- Ca2LaAlO (P4/mmm): DFT (r2SCAN) field gradient Vzz (O) -1.05 ×10²¹ V/m², field gradient's asymmetry (O) 0.00, quadrupole coupling size (O) 0.648 MHz, highest NQR line (O) 0.194 MHz
- tetragonal Ba3CoO5 (I4/mcm, no. 140): r2SCAN+U field gradient Vzz (Co) -2.33 ×10²¹ V/m², field gradient's asymmetry (Co) 0.00, quadrupole coupling size (Co) 23.7 MHz, highest NQR line (Co) 5.08 MHz
- orthorhombic La2WO6 (P2_12_12_1, no. 19): DFT (r2SCAN) field gradient Vzz (W) 12.1 ×10²¹ V/m², field gradient's asymmetry (W) 0.52
- cubic TaFe4Ru (F-43m, no. 216): DFT (r2SCAN) field gradient Vzz (Ta) 0.00 ×10²¹ V/m², field gradient Vzz (Fe) -5.15 ×10²¹ V/m², field gradient's asymmetry (Fe) 0.00, field gradient Vzz (Ru) 0.00 ×10²¹ V/m²
- trigonal Ta3MnGa2C2 (P3m1, no. 156): DFT (r2SCAN) field gradient Vzz (Mn) -0.29 ×10²¹ V/m², field gradient's asymmetry (Mn) 0.00, quadrupole coupling size (Mn) 2.31 MHz, highest NQR line (Mn) 0.694 MHz
- orthorhombic RbYZnSe3 (Cmcm, no. 63): r2SCAN+rVV10 field gradient Vzz (Rb) 1.32 ×10²¹ V/m², field gradient's asymmetry (Rb) 0.48, quadrupole coupling size (Rb) 4.25 MHz, highest NQR line (Rb) 2.20 MHz, field gradient Vzz (Y) 3.47 ×10²¹ V/m², field gradient's asymmetry (Y) 0.17
- tetragonal CaMnO2 (P4/mmm, no. 123): r2SCAN+U field gradient Vzz (Ca) -0.24 ×10²¹ V/m², field gradient's asymmetry (Ca) 0.63, quadrupole coupling size (Ca) 0.235 MHz, highest NQR line (Ca) 0.048 MHz, field gradient Vzz (Mn) -0.44 ×10²¹ V/m², field gradient's asymmetry (Mn) 0.18
- monoclinic K2AgVCl6 (C2/m, no. 12): r2SCAN+U+rVV10 field gradient Vzz (K) 0.73 ×10²¹ V/m², field gradient's asymmetry (K) 0.55, quadrupole coupling size (K) 1.07 MHz, highest NQR line (K) 0.559 MHz, field gradient Vzz (Ag) -4.53 ×10²¹ V/m², field gradient's asymmetry (Ag) 0.16
- hexagonal Sc2FeGa3 (P6_3/mmc, no. 194): DFT (r2SCAN) field gradient Vzz (Sc) 1.66 ×10²¹ V/m², field gradient's asymmetry (Sc) 0.14, quadrupole coupling size (Sc) 8.85 MHz, highest NQR line (Sc) 1.89 MHz, field gradient Vzz (Fe) 1.57 ×10²¹ V/m², field gradient's asymmetry (Fe) 0.70
- orthorhombic Ba2CaAlSn2 (Ibam, no. 72): DFT (r2SCAN) field gradient Vzz (Sn) -15.3 ×10²¹ V/m², field gradient's asymmetry (Sn) 0.52
- GaNb2F11 (Ibam): DFT (r2SCAN) field gradient Vzz (Ga) 0.85 ×10²¹ V/m², field gradient's asymmetry (Ga) 0.44, quadrupole coupling size (Ga) 3.53 MHz, highest NQR line (Ga) 1.82 MHz, field gradient Vzz (Nb) 17.4 ×10²¹ V/m², field gradient's asymmetry (Nb) 0.74
- SrCaCuGe2Si (Fmmm): DFT (r2SCAN) field gradient Vzz (Ge) 7.01 ×10²¹ V/m², field gradient's asymmetry (Ge) 0.24, quadrupole coupling size (Ge) 33.2 MHz, highest NQR line (Ge) 5.51 MHz, field gradient Vzz (Si) 2.44 ×10²¹ V/m², field gradient's asymmetry (Si) 0.69
- orthorhombic Cu2AgGa2 (Cmmm, no. 65): DFT (r2SCAN) field gradient Vzz (Cu) 1.82 ×10²¹ V/m², field gradient's asymmetry (Cu) 0.37, quadrupole coupling size (Cu) 9.67 MHz, highest NQR line (Cu) 4.95 MHz, field gradient Vzz (Ag) 7.68 ×10²¹ V/m², field gradient's asymmetry (Ag) 0.98
- orthorhombic BiInS (Pnma, no. 62): r2SCAN+rVV10 field gradient Vzz (Bi) -8.10 ×10²¹ V/m², field gradient's asymmetry (Bi) 0.78, quadrupole coupling size (Bi) 82.6 MHz, highest NQR line (Bi) 13.1 MHz, field gradient Vzz (In) -13.6 ×10²¹ V/m², field gradient's asymmetry (In) 0.17
- hexagonal ScAuZn (P-62m, no. 189): DFT (r2SCAN) field gradient Vzz (Sc) 1.36 ×10²¹ V/m², field gradient's asymmetry (Sc) 0.83, quadrupole coupling size (Sc) 7.21 MHz, highest NQR line (Sc) 1.43 MHz, field gradient's asymmetry (Zn) 1
- ScCuAs2 (P4/nmm): DFT (r2SCAN) field gradient Vzz (Sc) 0.88 ×10²¹ V/m², field gradient's asymmetry (Sc) 0.00, quadrupole coupling size (Sc) 4.67 MHz, highest NQR line (Sc) 1.00 MHz, field gradient Vzz (Cu) 1.19 ×10²¹ V/m², field gradient's asymmetry (Cu) 0.00
- ScMn3Ni8 (P3m1): DFT (r2SCAN) field gradient Vzz (Sc) -0.06 ×10²¹ V/m², field gradient's asymmetry (Sc) 0.00, quadrupole coupling size (Sc) 0.339 MHz, highest NQR line (Sc) 0.073 MHz
- triclinic C14H14B2N2O12Pt (P-1, no. 2): r2SCAN+rVV10 field gradient Vzz (N) 1.87 ×10²¹ V/m², field gradient's asymmetry (N) 0.81, quadrupole coupling size (N) 0.926 MHz, highest NQR line (N) 0.882 MHz, field gradient Vzz (B) 2.97 ×10²¹ V/m², field gradient's asymmetry (B) 0.27
- monoclinic YScAg6 (C2/m, no. 12): DFT (r2SCAN) field gradient Vzz (Y) 4.20 ×10²¹ V/m², field gradient's asymmetry (Y) 0.23, field gradient Vzz (Sc) 1.64 ×10²¹ V/m², field gradient's asymmetry (Sc) 0.50, quadrupole coupling size (Sc) 8.71 MHz, highest NQR line (Sc) 1.82 MHz
- triclinic Mg2ScCl6 (P-1, no. 2): r2SCAN+rVV10 field gradient Vzz (Sc) -2.67 ×10²¹ V/m², field gradient's asymmetry (Sc) 0.83, quadrupole coupling size (Sc) 14.2 MHz, highest NQR line (Sc) 2.82 MHz
- wurtz-kesterite Ag2FeSiS4: DFT (r2SCAN) field gradient Vzz (Fe) 12.8 ×10²¹ V/m², field gradient's asymmetry (Fe) 0.87, field gradient Vzz (Si) -0.114 ×10²¹ V/m², field gradient's asymmetry (Si) 0.89
- hexagonal Zr4AlPN2 (P-6m2, no. 187): DFT (r2SCAN) field gradient Vzz (N) -0.12 ×10²¹ V/m², field gradient's asymmetry (N) 0.00, quadrupole coupling size (N) 0.060 MHz, highest NQR line (N) 0.045 MHz
- tetragonal CuGaGeTe4 (I-4, no. 82): r2SCAN+rVV10 field gradient Vzz (Cu) 0.69 ×10²¹ V/m², field gradient's asymmetry (Cu) 0.00, quadrupole coupling size (Cu) 3.67 MHz, highest NQR line (Cu) 1.84 MHz, field gradient Vzz (Ga) 0.46 ×10²¹ V/m², field gradient's asymmetry (Ga) 0.00
- YSc2ZrS4 (P2/m): DFT (r2SCAN) field gradient Vzz (Y) -0.61 ×10²¹ V/m², field gradient's asymmetry (Y) 0.34, field gradient Vzz (Zr) 0.71 ×10²¹ V/m², field gradient's asymmetry (Zr) 0.60, quadrupole coupling size (Zr) 3.02 MHz, highest NQR line (Zr) 0.854 MHz
- monoclinic Li3CoH6 (C2/m, no. 12): DFT (r2SCAN) field gradient Vzz (Co) -0.27 ×10²¹ V/m², field gradient's asymmetry (Co) 0.97, quadrupole coupling size (Co) 2.73 MHz, highest NQR line (Co) 0.526 MHz
- hexagonal Mg3IrPd2Ga3 (P-62m, no. 189): DFT (r2SCAN) field gradient Vzz (Mg) 0.59 ×10²¹ V/m², field gradient's asymmetry (Mg) 0.97, quadrupole coupling size (Mg) 2.84 MHz, highest NQR line (Mg) 0.753 MHz, field gradient Vzz (Ga) -7.26 ×10²¹ V/m², field gradient's asymmetry (Ga) 0.29
- tetragonal Ra2PuS6 (P4_2/nmc, no. 137): r2SCAN+rVV10 field gradient Vzz (Ra) 15.0 ×10²¹ V/m², field gradient's asymmetry (Ra) 0.31
- orthorhombic MgCl2·4H2O (Pbcn, no. 60): r2SCAN+rVV10 field gradient Vzz (Mg) 2.17 ×10²¹ V/m², field gradient's asymmetry (Mg) 0.41, quadrupole coupling size (Mg) 10.4 MHz, highest NQR line (Mg) 3.04 MHz, field gradient Vzz (Cl) 2.20 ×10²¹ V/m², field gradient's asymmetry (Cl) 0.71
- Fe2Co3 (C2/m): DFT (r2SCAN) field gradient Vzz (Fe) -1.07 ×10²¹ V/m², field gradient's asymmetry (Fe) 0.92
- triclinic Na2AgCeBr8 (P-1, no. 2): r2SCAN+rVV10 field gradient Vzz (Na) 0.47 ×10²¹ V/m², field gradient's asymmetry (Na) 0.45, quadrupole coupling size (Na) 1.19 MHz, highest NQR line (Na) 0.616 MHz, field gradient Vzz (Ag) 3.34 ×10²¹ V/m², field gradient's asymmetry (Ag) 0.70
- Ag2PbGeSe4 (I222): r2SCAN+rVV10 field gradient Vzz (Ag) -11.1 ×10²¹ V/m², field gradient's asymmetry (Ag) 0.95, field gradient Vzz (Pb) -17.3 ×10²¹ V/m², field gradient's asymmetry (Pb) 0.11, field gradient Vzz (Ge) 0.68 ×10²¹ V/m², field gradient's asymmetry (Ge) 0.40
- ScZn2Al2 (I4/mmm): DFT (r2SCAN) field gradient Vzz (Sc) 2.04 ×10²¹ V/m², field gradient's asymmetry (Sc) 0.00, quadrupole coupling size (Sc) 10.8 MHz, highest NQR line (Sc) 2.32 MHz, field gradient Vzz (Zn) -2.38 ×10²¹ V/m², field gradient's asymmetry (Zn) 0.00